First-principles data

| Crystal | Space group | Method | Remark | Result |
|---|---|---|---|---|
| BeSO₄ | F4̄3m | r2SCAN+rVV10 | - | conventional cell volume 352.5 Å³; number of atoms in the cell 24 |
| CdPtPd₂ | P4/mmm | GGA-PBEsol | - | conventional cell volume 62.15 Å³; number of formula units Z 1; volume per atom 15.54 Å³ |
| Heusler YPd₂Sb | - | r2SCAN+rVV10 | - | conventional cell volume 306.4 Å³; number of formula units Z 4 |
| WCo5 | P-62m | MACE-MPA-0 (machine-learned potential) | - | conventional cell volume (6 atoms) 68.37 Å³; volume per atom 11.39 Å³ |
| MoSiC₂ | R3m | PW91 | - | conventional cell volume (hexagonal axes, 12 atoms) 140.6 Å³ |
| Mg₂CdY₃Cu₃ | Amm2 | HSEsol | - | conventional cell volume (18 atoms) 374.3 Å³ |
| Ni₃Cr₂Te₄ | P4₂/m | r²SCAN | - | conventional cell volume 359.6 Å³; number of atoms in the cell 18 |
| B₅PAs₂Sb₂ | Imm2 | GGA-PBEsol | - | conventional cell volume (20 atoms) 296.3 Å³; volume per atom 14.81 Å³ |
| wurtzite ZnSe | P63mc | r²SCAN | - | conventional cell volume (Z = 2) 90.56 Å³ |
| Ba2ZrNbO6 | P4/mmm | GGA-PBE | - | conventional cell volume 145.7 Å³; number of formula units Z 1; volume per atom 14.57 Å³ |
| Sc₄CoRh₅Sn₄ | Pm | PET-OMat-S (machine-learned potential) | - | conventional cell volume (Z = 1) 255.8 Å³ |
| RbTlI₂ | R3m | LDA | - | conventional cell volume (hexagonal axes, 12 atoms) 499.6 Å³; volume per atom 41.63 Å³ |
| Nb₂WVO₈ | Pmmm | PET-OMat-S (machine-learned potential) | doubtful: it relaxed to a cell whose proportions differ from the given one's by over 8% | conventional cell volume (12 atoms) 144.7 Å³ |
| Cs₂PtBi₂ | Cmcm | r2SCAN+rVV10 | - | conventional cell volume (20 atoms) 793.8 Å³; volume per atom 39.69 Å³ |
| GaV₂O₄ | I4₁/amd | r2SCAN+U | - | conventional cell volume 294.0 Å³; number of formula units Z 4 |
| KGe | Cmcm | r²SCAN | - | conventional cell volume (8 atoms) 264.5 Å³ |
| HfSiO₄ | Cmmm | SevenNet-l3i5 (machine-learned potential) | - | conventional cell volume (Z = 2) 124.1 Å³ |
| Mg₄SSeTe₂ | Pmm2 | GGA-PBEsol | - | conventional cell volume 228.1 Å³; number of formula units Z 1 |
| Mg₂BiI | R3̄m | r2SCAN+rVV10 | - | conventional cell volume (hexagonal axes, Z = 6) 742.1 Å³ |
| ordered Sc₀.₅In₀.₅N | R3m | PET-MAD-S 1.6+D3(BJ) (machine-learned potential) | - | conventional cell volume (hexagonal axes) 179.2 Å³; number of atoms in the cell 12 |
| WSeTe | C2/m | r2SCAN+rVV10 | - | conventional cell volume 287.5 Å³; number of formula units Z 4 |
| CsCdIBr₂ | P4/mmm | MACE-MPA-0 (machine-learned potential) | - | conventional cell volume (Z = 1) 194.3 Å³; volume per atom 38.85 Å³ |
| WVS₄ | Cmm2 | r2SCAN+D3(BJ) | - | conventional cell volume (Z = 2) 211.4 Å³ |
| BaBiSbSe2 | P4/nmm | r²SCAN | - | conventional cell volume (10 atoms) 319.1 Å³ |